Computed values

Compound & Symmetry & Method & Remark & Result \\
\hline
TiNbMoC₂ & R3m & r2SCAN & - & volume of the unit cell (hexagonal axes) 182.4 Å³; number of atoms in the cell 15 \\
Sc4TiC4 & I4/m & MACE-MPA-0 (machine-learned potential) & - & volume of the unit cell 247.4 Å³; number of atoms in the cell 18 \\
SrGd₂Mg₂ & I4/mmm & PBE & - & volume of the unit cell 323.0 Å³; number of atoms in the cell 10 \\
TaWCN & P3m1 & r2SCAN & - & volume of the unit cell 86.70 Å³; number of formula units Z 2 \\
TlGeSe3 & Cc & r2SCAN & - & volume of the unit cell 1267 Å³; number of atoms in the cell 40; volume per atom 31.67 Å³ \\
NaCl-type strontium sulphide & - & PBEsol+D3(BJ) & - & volume of the unit cell (Z = 4) 205.8 Å³ \\
BaPt3O6 & Cmmm & PET-OMAD-S (machine-learned potential) & - & volume of the unit cell (Z = 2) 255.4 Å³ \\
1T-TiSe2 & P-3m1 & vdW-DF3-opt2 & - & volume of the unit cell 64.15 Å³; number of atoms in the cell 3 \\
Ba2Ir2BGe2 & C2/m & r2SCAN & - & volume of the unit cell (14 atoms) 328.8 Å³ \\
CaAgGa₃ & I4mm & PBEsol & - & volume of the unit cell 196.6 Å³; number of formula units Z 2 \\
YTiSi & Pnma & PBE & - & volume of the unit cell 246.2 Å³; number of formula units Z 4 \\
ScZr2Te2 & I4mm & r2SCAN+rVV10 & - & volume of the unit cell 262.9 Å³; number of atoms in the cell 10; volume per atom 26.29 Å³ \\
BaSrPbRuO₆ & F4̄3m & MACE-MPA-0 (machine-learned potential) & not the ground state & volume of the unit cell 603.4 Å³; number of formula units Z 4 \\
GeSbS₃ & R3̄ & LDA & - & volume of the unit cell (hexagonal axes, Z = 6) 669.2 Å³; volume per atom 22.31 Å³ \\
C₁₀H₆Te₂ & P1̄ & PET-OMat-S+D3(BJ) (machine-learned potential) & - & volume of the unit cell 448.8 Å³; number of atoms in the cell 36 \\
Zn₂SnGeP₄ & I4̄ & r2SCAN & - & volume of the unit cell (16 atoms) 339.7 Å³ \\
SrIr₂As₂ & I4/mmm & r2SCAN & - & volume of the unit cell 201.6 Å³; number of atoms in the cell 10 \\
MgAgAs-type ErPdSb & - & r2SCAN & - & volume of the unit cell (Z = 4) 280.6 Å³; volume per atom 23.38 Å³ \\
LiBa₂Ge₃ & P6/mmm & r2SCAN & - & volume of the unit cell 336.5 Å³; number of atoms in the cell 12 \\
Sc₃C & R3̄c & SevenNet-0 (machine-learned potential) & - & volume of the unit cell (hexagonal axes, Z = 6) 475.0 Å³; volume per atom 19.79 Å³ \\
BaLaRh2Ge2 & P4mm & r2SCAN+SOC & - & volume of the unit cell 146.0 Å³; number of formula units Z 1 \\
TlInF₆ & R3̄ & r2SCAN & - & volume of the unit cell (hexagonal axes, Z = 3) 363.6 Å³; volume per atom 15.15 Å³ \\
La₂Cu₂Cd & Cmmm & PBE & - & volume of the unit cell (10 atoms) 247.2 Å³ \\
Ta₂Ni₃Pd₃ & P4mm & r2SCAN & - & volume of the unit cell (8 atoms) 109.2 Å³ \\
D019 Ti₃Sn & - & PET-OMAD-S (machine-learned potential) & - & volume of the unit cell 138.7 Å³; number of atoms in the cell 8 \\
K2ZnSiS4 & I-4 & PBEsol & - & volume of the unit cell 382.4 Å³; number of atoms in the cell 16; volume per atom 23.90 Å³ \\
KTiCl₃ & Pnma & r2SCAN & - & volume of the unit cell 515.6 Å³; number of atoms in the cell 20 \\
CeAu2Si2 & I4/mmm & r2SCAN & - & volume of the unit cell 191.2 Å³; number of formula units Z 2; volume per atom 19.12 Å³ \\
Na3CuFe2O6 & C2/m & r2SCAN+U & - & volume of the unit cell 250.6 Å³; number of atoms in the cell 24 \\
YInN2 & P4/mmm & PBEsol & - & volume of the unit cell 54.26 Å³; number of formula units Z 1; volume per atom 13.56 Å³ \\
ordered K₃P₀.₅As₀.₅ & P6̄m2 & PBE & - & volume of the unit cell 299.5 Å³; number of atoms in the cell 8 \\
glaserite-type thallium(I) molybdate & - & r2SCAN & - & volume of the unit cell 276.6 Å³; number of atoms in the cell 14 \\